Formula, Space group, Method, Result
Sb2SSe2, "Cm, monoclinic", rVV10, unit cell volume (10 atoms) 271.7 Å³
MgZn2O3, "P3m1, trigonal", PET-OMat-S (machine-learned potential), unit-cell volume 148.2 Å³; number of formula units Z 2; volume per atom 12.35 Å³